According to r²SCAN+rVV10, gray As (R-3m) has a volume of the conventional unit cell (hexagonal axes, 6 atoms) of 131.6 Å³ and a volume per atom of 21.94 Å³.

According to DFT (LDA), CaPdGa$_{2}$Pb (No. 107) has a volume of the conventional unit cell of 208.4 Å³ and a number of atoms in the cell of 10.

According to rVV10, Hf$_{2}$TiSe$_{4}$Te$_{2}$ (No. 12) has a volume of the conventional unit cell (18 atoms) of 482.8 Å³.

According to r²SCAN+D3(BJ), MgZnY$_{4}$O$_{8}$ (No. 216) has a volume of the conventional unit cell (56 atoms) of 791.3 Å³.

According to MACE-MPA-0 (machine-learned potential), BaCaZr$_{2}$O$_{6}$ (No. 25) has a volume of the conventional unit cell of 151.4 Å³ and a number of atoms in the cell of 10.

At the SevenNet-0 (machine-learned potential) level, ZrTa2C3 (P-3m1) shows a volume of the conventional unit cell of 70.93 Å³ and a number of formula units Z of 1.

At the DFT-PBEsol level, Pt8SiGe3 (I4/mmm) shows a volume of the conventional unit cell of 387.3 Å³ and a number of atoms in the cell of 24.

At the DFT-PBEsol level, InGa$_{3}$O$_{6}$ (No. 8) shows a volume of the conventional unit cell of 228.7 Å³, a number of formula units Z of 2 and a volume per atom of 11.44 Å³.

According to DFT-r2SCAN, Ti4Ge2CO (P-3m1) has a volume of the conventional unit cell (Z = 1) of 103.8 Å³.

At the DFT-r2SCAN level, Ca$_{3}$AgZn (No. 11) shows a volume of the conventional unit cell of 290.0 Å³ and a number of atoms in the cell of 10.

At the DFT-r2SCAN level, Sc$_{2}$AuAl (No. 123) shows a volume of the conventional unit cell of 78.12 Å³ and a number of formula units Z of 1.

At the DFT-r2SCAN level, KNaSnF$_{6}$ (No. 149) shows a volume of the conventional unit cell (Z = 1) of 155.3 Å³.

According to DFT-PBEsol, YSc$_{2}$As$_{3}$ (No. 139) has a volume of the conventional unit cell of 255.1 Å³ and a number of atoms in the cell of 12.

According to vdW-DF3-opt2, Ta$_{2}$Ag (No. 129) has a volume of the conventional unit cell (6 atoms) of 105.3 Å³.

According to optB88-vdW, AuIrS2 (R-3m) has a volume of the conventional unit cell (hexagonal axes, Z = 3) of 235.9 Å³.

According to DFT (LDA), rock-salt HfN (Fm-3m) has a volume of the conventional unit cell (8 atoms) of 88.95 Å³ and a volume per atom of 11.12 Å³.